First-principles data

According to r2SCAN+rVV10, orthorhombic Ca$_{2}$GeSe$_{4}$ (Pnma, no. 62) has an electron effective mass along [010] of 0.63 m0, an electron effective mass along the c axis of 1.2 m0 and a conduction-band effective mass along a of 2.2 m0.
According to r2SCAN+rVV10, PTeSe3 (P21/c) has an electron effective mass at 19° from the normal to the bc plane of 0.47 m0, a m$_{e}$* (19° from [001]) of 2.0 m0 and an electron effective mass along [010] of 3.5 m0.
According to r2SCAN+rVV10, triclinic (C$_{6}$H$_{10}$N$_{2}$)Br$_{2}$ (P$\bar{1}$, no. 2) has an electron effective mass at 7° from the a axis of 1.4 m0, an electron effective mass along a direction 16° from [01$\bar{1}$] of 3.2 m0 and an electron effective mass along a direction 4° from [111] of 8.7 m0.
At the r2SCAN level, tetragonal N$_{2}$SrZr (P4/nmm, no. 129) shows an effective mass of electrons in the (001) plane of 0.25 m0.